| formula | symmetry | functional | result |
|---|---|---|---|
| Dy4Ga12Pd | Im-3m | r2SCAN | shear modulus 60.3 GPa; Young's modulus 147 GPa; Poisson ratio 0.22; density 8.46 g/cm³; hydrostatic bulk modulus 88.3 GPa; universal anisotropy index 0.01 |
| Fe2NiB | Pnma | r2SCAN | shear modulus 89 GPa; Young's modulus 233 GPa |
| thulium aluminum garnet (Tm3Al5O12) | - | r2SCAN | shear modulus 118 GPa; Young's modulus 295 GPa |
| CaGe2Pd4Y | P-6m2 | r2SCAN | shear modulus 39.6 GPa; Young's modulus 104 GPa; Poisson ratio 0.31; density 7.72 g/cm³; hydrostatic bulk modulus 87.5 GPa; universal anisotropy index 0.25 |
| LaPt3Si | P4mm | r2SCAN | shear modulus 57 GPa; Young's modulus 153 GPa |
| L21 Au2InTb | - | r2SCAN | shear modulus 23.7 GPa; Young's modulus 66.1 GPa; Poisson ratio 0.39; density 13.2 g/cm³; hydrostatic bulk modulus 103 GPa; universal anisotropy index 1.0 |
| LaO4Y2 | Cmcm | r2SCAN | shear modulus 73 GPa; Young's modulus 188 GPa |
| alpha-Al2B2O7Rb2 | - | r2SCAN | shear modulus 16.8 GPa; Young's modulus 44.1 GPa; Poisson ratio 0.31; density 3.07 g/cm³; hydrostatic bulk modulus 36.4 GPa; universal anisotropy index 2.1 |
| AgZn3GaS5 | C2221 | r2SCAN | shear modulus 29 GPa; Young's modulus 77 GPa |
| rhombohedral trinickel carbide | - | r2SCAN | shear modulus 71 GPa; Young's modulus 193 GPa |
| LaMn2Si2Y | P4mm | r2SCAN | shear modulus 52.5 GPa; Young's modulus 127 GPa; Poisson ratio 0.21; density 5.25 g/cm³; hydrostatic bulk modulus 73.1 GPa; universal anisotropy index 0.34 |
| Ga2MgSe2Te2 | P1 | r²SCAN+rVV10 | shear modulus 18.8 GPa; Young's modulus 47.9 GPa; Poisson ratio 0.27; density 4.80 g/cm³; hydrostatic bulk modulus 34.6 GPa; universal anisotropy index 1.4 |
| Mg7Al22O40 | Cm | r2SCAN | shear modulus 112 GPa; Young's modulus 284 GPa; Poisson ratio 0.27; density 3.61 g/cm³; hydrostatic bulk modulus 203 GPa; universal anisotropy index 0.94 |
| Mg30CoAlO32 | P4/mmm | r²SCAN+U | shear modulus 131 GPa; Young's modulus 313 GPa |
| Bi2FeS4 | Pnma | r2SCAN | shear modulus 21 GPa; Young's modulus 53 GPa |
| As4Cd2SiSn | I-4 | r²SCAN+rVV10 | shear modulus 29.2 GPa; Young's modulus 76.0 GPa; Poisson ratio 0.30; density 5.41 g/cm³; hydrostatic bulk modulus 63.7 GPa; universal anisotropy index 0.73 |